DFT results

MgGa2SiN4 in I-42m | DFT-HSE06 | computed band gap 4.20 eV
θ-Al2Cu, +1.2% biaxial strain in the (100) plane | DFT-r2SCAN | computed band gap 0.00 eV; vs observed: unstrained Al2Cu (Al2Cu type, I4/mcm): band gap 0 eV (a metal, no gap)
Cs2SnP2Se6 in P21/c | HSEsol | computed band gap 2.75 eV; vs observed: band gap 2.06 eV (monoclinic)
CsRb2KH4 in P4/mmm, -3% biaxial strain in the (001) plane | N12 | computed band gap 2.25 eV
Ga5BSb6 in Pmm2 | DFT-HSE06 | computed band gap 0.69 eV
Pb2SnS2Te in P-3m1, (11-20) surface plane, 6.4 Å film | SG4 | computed band gap 0.00 eV
Zr2C3 in Cmcm, on the lattice of Zr2B3 | DFT (LDA) | computed band gap 0.00 eV
YRu4P2 in P42/mnm | HSE12s | computed band gap 0.00 eV
half-Heusler YNiSb, on the r2SCAN structure | CAM-B3LYP | computed band gap 2.53 eV
GdCu(SeO3)2Cl in P-1 | DFT-HSE06 | computed band gap 3.65 eV
IrAgCu2Al4 in P3m1 | DFT-PBEsol | computed band gap 0.00 eV
thiourea (CH4N2S) in Pnma | DFT-HSE06 | computed band gap 4.43 eV
Ag2TeO3 in P21/c | DFT-HSE06 | computed band gap 3.12 eV
YInBi2, (110) film, about 9 Å thick | DFT-HSE06 | computed band gap 0.00 eV
Ba8In3 in Pm-3m | DFT-r2SCAN | computed band gap 0.00 eV
TiPoO4 in I41/a | r2SCANh | computed band gap 3.78 eV